Computed values

Crystal, Space group, Method, Remark, Result, expt.
InAlN2, I-42d, HSE06, -, computed Eg^dir 2.54 eV; computed SOC-corrected band gap 2.54 eV, "Al0.5In0.5N (alloy, wurtzite, P63mc): optical gap 2.56 eV (film, sputtered on sapphire, degenerate n-type 10^20-10^21 cm-3, Burstein-Moss shifted)"
Pm2MgTiO6, P21/c, r2SCAN, 4f levels left out, computed Eg^dir 3.89 eV, -
Bi2O2Se, I4/mmm, HSE06, -, computed Eg^dir 2.13 eV, -
C4H12Cl4N2Pt, "Cmce, no. 64", HSE06, -, computed Eg^dir 3.69 eV; computed SOC-corrected band gap 3.48 eV; computed Eg^dir (with SOC) 3.48 eV, -
BaYbAsBr, R3m, HSE06, -, computed Eg^dir 1.19 eV, -
C8H9NO6, "P-1, no. 2", HSE06, -, computed Eg^dir 3.88 eV; computed SOC-corrected band gap 3.83 eV, -
BiCa2O6Sb, "R3, no. 146", HSE06, -, computed Eg^dir 3.94 eV; computed SOC-corrected band gap 3.31 eV; computed Eg^dir (with SOC) 3.67 eV, -
KAsF6, R-3m, HSE06, -, computed Eg^dir 7.96 eV; computed SOC-corrected band gap 7.96 eV, -
Cs3O5V, "Cm, no. 8", HSE06, -, computed Eg^dir 4.52 eV; computed SOC-corrected band gap 4.42 eV, -
Co2F7Rb3, "I4/mmm, no. 139", r2SCAN+U, -, computed Eg^dir 3.93 eV, -
Li2LuN3Si, "C2/m, no. 12", HSE06, -, computed Eg^dir 3.80 eV; computed SOC-corrected band gap 3.80 eV, -
BaCa2Si3O9, P-1, HSE06, -, computed Eg^dir 6.50 eV; computed SOC-corrected band gap 6.50 eV; density 3.68 g/cm^3; signed distance to the hull of all other phases (positive above) 4 meV atom⁻¹, "density 3.67 g/cm³ (walstromite, natural, specific gravity)"
AlInO3, "P6_3/mmc, no. 194", HSE06, -, computed Eg^dir 4.38 eV, -
ordered Hf0.5Ti0.5O2, "I4_1/a, no. 88", HSE06, -, computed Eg^dir 5.12 eV; computed SOC-corrected band gap 4.97 eV, "Hf0.5Ti0.5O2 (orthorhombic, Pbcn): optical gap 3.42 eV (film, annealed, indirect allowed transition, XPS Hf:Ti 0.38:0.62, optical absorption)"
Cr(SO4)F, P-1, HSE06, -, computed Eg^dir 4.81 eV, -
CsCuHgS2, P2/c, HSE06, -, computed Eg^dir 3.02 eV; computed SOC-corrected band gap 2.59 eV; computed Eg^dir (with SOC) 3.01 eV, -
La3O10Tc2, "C2/m, no. 12", HSE06, -, computed Eg^dir 1.15 eV, -
Ag3CuSTe, "P4_332, no. 212", HSE06+D3, -, computed Eg^dir 0.76 eV; density 7.65 g/cm^3, -
AcSF, P4/nmm, HSE06, -, computed Eg^dir 2.92 eV; computed SOC-corrected band gap 2.79 eV; computed Eg^dir (with SOC) 2.79 eV, -
CoAuO2, R-3m, HSE06, -, computed Eg^dir 2.43 eV, -
Er3K3NpS8, "R-3m, no. 166", HSE06, 4f levels left out, computed Eg^dir 3.13 eV, -
C12H26N2O10, "P-1, no. 2", HSE06, -, computed Eg^dir 6.50 eV; computed SOC-corrected band gap 6.50 eV, -
RbKSiOSeS, P-1, HSE06, -, computed Eg^dir 4.30 eV; computed SOC-corrected band gap 4.06 eV, -
B2Ba4N4O, "Cmce, no. 64", GW (G0W0 from r2SCAN), -, computed Eg^dir 4.71 eV; quasiparticle weight at the valence band maximum 0.76; QP renormalization factor Z_CBM 0.83; computed SOC-corrected band gap 4.47 eV; computed Eg^dir (with SOC) 4.71 eV, -